DFT results

r²SCAN gives Co3MgSi7 in R-3c a Mg-site Vzz of 0.74 ×10²¹ V/m², a ηQ(Mg) of 0.00, a modulus of the magnesium nuclear quadrupole coupling e²Qq/h of 3.56 MHz, a highest Mg NQR frequency of 1.07 MHz, a Co-site Vzz of -3.04 ×10²¹ V/m² and a ηQ(Co) of 0.34.
HSE gives monoclinic Cu2GeS3 in Cc (+2.25% shear strain between [001] and [010]) a mean nearest-neighbor separation of 2.244 Å, a distance from germanium to the closest atom in its first coordination shell of 2.185 Å and a maximum first-shell Ge–neighbour separation r_max of 2.330 Å.